{"formula": "LaSb2O4I", "sg": "P4/mmm", "xc": "PBEsol", "mean electron effective mass [electron masses]": 0.19}
{"formula": "SrPdPt4", "sg": "P-6m2", "xc": "r2SCAN", "remark": "metallic, and in good metals electrons carry most of the heat", "bulk over shear modulus": 2.28, "longitudinal sound speed [km/s]": 4.28, "transverse sound speed [km/s]": 2.25, "mean sound speed [km/s]": 2.52, "Debye temperature [K]": 283, "minimum lattice thermal conductivity [W/(m K)]": 0.70}
{"formula": "AlGaN2", "sg": "P3m1", "case": "P3m1 atomic arrangement with 12% mixed pairs", "xc": "PET-MAD-S 1.6+D3(BJ) (machine-learned potential)", "volume [Å³ per atom]": 10.8}
{"formula": "BaAu4In2", "sg": "I4/mmm", "xc": "r2SCAN", "mean Bader charge (Ba) [e]": 1.34, "mean Bader charge (Au) [e]": -0.63, "mean Bader charge (In) [e]": 0.59}
{"formula": "α-copper hypophosphite", "xc": "r2SCAN+rVV10 shifted to the HSE06 gap", "onset of direct absorption at 1 per μm [eV]": 4.67, "calculated onset above band gap [eV]": 0.46, "onset of direct absorption at 10 per μm [eV]": 4.73, "direct absorption at 589 nm [per μm]": 0.00, "efficiency of an ideal solar cell 0.5 μm thick by direct absorption [%]": 0.0}
{"formula": "Cs2Cd3ScF12", "sg": "R-3m", "xc": "r2SCAN", "magnetisation [T]": 0.032, "spin polarisation at Fermi level [%]": -17}
{"formula": "CaMg30ZnO32", "sg": "P4/mmm", "xc": "r2SCAN", "mean Bader charge (Ca) [e]": 1.47, "mean Bader charge (Mg) [e]": 1.74, "mean Bader charge (Zn) [e]": 1.30, "mean Bader charge (O) [e]": -1.72}
{"formula": "RbCeZn2Cl8", "sg": "R-3", "xc": "r2SCAN+U", "energy above hull [meV/atom]": 43, "density [g/cm³]": 3.10}